Calculated properties

FePt3Ni12 (space group P4/mmm)
functional: PBEsol
formation energy per atom: -0.1 eV/atom

Mg2Ga2S5 (space group P-3m1)
functional: r2SCAN+rVV10
formation energy per atom: -1.2 eV/atom

LiGaSnSe4 (space group Ama2)
functional: HSE06
formation energy per atom: -0.7 eV/atom

antifluorite Mg2Pb
functional: HSE06+D3
formation energy per atom: -0.1 eV/atom
experiment: formation enthalpy = -12.6 kcal/mol, or -0.182 eV/atom

YSeO (space group Cmce)
functional: SevenNet-l3i5 (machine-learned potential)
formation energy per atom: -2.5 eV/atom

CoSn4 (space group Ccce)
functional: r²SCAN
formation energy per atom: 0.1 eV/atom

TiNi2B4 (space group Immm)
functional: PBEsol
formation energy per atom: -0.6 eV/atom

TaV2C2 (space group R-3m)
functional: RPA@r2SCAN
formation energy per atom: -0.6 eV/atom